First-principles data

We ran r2SCAN meta-GGA on Sn₃Pt₄ZrSr₂ in P-4m2, no. 115 and found that its field gradient Vzz (Sr) is 1.81 ×10²¹ V/m², its field gradient's asymmetry (Sr) is 0.72, its quadrupole coupling size (Sr) is 13.3 MHz, its highest NQR line (Sr) is 2.13 MHz, its field gradient Vzz (Zr) is 6.74 ×10²¹ V/m² and its field gradient's asymmetry (Zr) is 0.00.

We ran HSE06 hybrid DFT on Sr3Ca5Mn8O24 in P4/mmm and found that its calculated band gap is 2.11 eV.

We ran r2SCAN+rVV10 on C₁₈H₁₂B₂O₄ in P2₁2₁2, no. 18 and found that its field gradient Vzz (B) is 2.67 ×10²¹ V/m², its field gradient's asymmetry (B) is 0.85, its quadrupole coupling size (B) is 2.62 MHz and its highest NQR line (B) is 1.46 MHz.

We ran r2SCAN meta-GGA on MgTiIrGa in F-43m (at 600 K) and found that its median free path (heat carriers) is 4.0 nm, its median speed (heat carriers) is 2.2 km/s and its median lifetime (heat carriers) is 1.8 ps.

When HfNCl in R-3m is calculated with r2SCAN+rVV10, the vibrational free energy (50 K) is 58 meV/atom, the vibrational free energy (100 K) is 56 meV/atom, the vibrational free energy (200 K) is 44 meV/atom, the vibrational free energy (298 K) is 24 meV/atom, the vibrational free energy (600 K) is -76 meV/atom and the vibrational free energy (1000 K) is -264 meV/atom.

We ran r2SCAN+rVV10 on BaCuInSe3 in Cmcm (at 300 K) and found that its median speed (heat carriers along the worst direction) is 1.2 km/s and its median lifetime (heat carriers along the worst direction) is 8.4 ps.

We ran HSE06 hybrid DFT on the (11-20) surface of InTi₄MgN₂ in P-6m2, no. 187 (7.6 Å thin film) and found that its calculated band gap is 0.00 eV.

We ran r2SCAN+rVV10 on alpha-ZrI2 in P21/m and found that its elastic constant (C46) is -1.5 GPa.

We ran HSE06 hybrid DFT on Sr2NiRuO6 in P4/mnc and found that its calculated band gap is 0.59 eV.

When InBa₂SbSe₅ in Cmc2₁, no. 36 is calculated with r2SCAN+D3, the formation energy is -1.41 eV/atom.

We ran r2SCAN + spin-orbit coupling on negative charge carriers (e⁻) in AgPS in Pnma, no. 62 (remark: The undoped crystal's own electrons and holes change the coefficient by 10 μV/K or more up to 10¹⁹ per cm³ at 600 K and up to 10²⁰ at 900 K, and the second set's often at heavier doping and lower temperature too. Those values hang on the gap, and on giving electrons and holes the same relaxation time. r2SCAN usually makes a gap too narrow. HSE06 gives these bands a gap of 0.89 eV) and found that its highest power factor over relaxation time (300 K) is 25 ×10¹⁰ W/(m K² s), its highest power factor over relaxation time (600 K) is 53 ×10¹⁰ W/(m K² s) and its highest power factor over relaxation time (900 K) is 72 ×10¹⁰ W/(m K² s).

When Fe6Al2N in P4/mmm is calculated with PET-OMat-S (machine-learned potential), the formation energy is -0.23 eV/atom.

We ran r2SCAN + spin-orbit coupling on ZnFeY₂ in P4/mmm, no. 123 and found that its magnetic anisotropy constant is -0.60 MJ/m³, its magnetic anisotropy energy is -0.33 meV per magnetic atom and its spin magnetisation is 0.22 T.

We ran an independent-particle absorption spectrum (r2SCAN, shifted to HSE06's gap) on BiScO4 in P2/c and found that its calculated height of the onset of absorption above the band gap is 0.24 eV.

When hole-type charge carriers in SnAg₂BaSe₄ in I222, no. 23 is calculated with r2SCAN + spin-orbit coupling (remark: The undoped crystal's own electrons and holes change the coefficient by 10 μV/K or more up to 10¹⁸ per cm³ at 600 K and up to 10¹⁹ at 900 K, and the second set's often at heavier doping and lower temperature too. Those values hang on the gap, and on giving electrons and holes the same relaxation time. r2SCAN usually makes a gap too narrow. HSE06 gives these bands a gap of 0.88 eV), the Seebeck coefficient at 900 K (doping 1e+18 per cm³) is 87 μV/K, the Seebeck coefficient at 900 K (doping 1e+19 per cm³) is 285 μV/K and the Seebeck coefficient at 900 K (doping 1e+20 per cm³) is 148 μV/K.

We ran vdW-DF3-opt1 on SrBaCl₄ in R-3m, no. 166 and found that its volume is 29.6 Å³/atom.